Task: estimate the r²SCAN result for KAsF6 in R-3m.
Answer: per-atom electron population of the occupied F(2p) states 5.6 and normalized first moment of the occupied F 2p projected density of states about the VBM -1.84 eV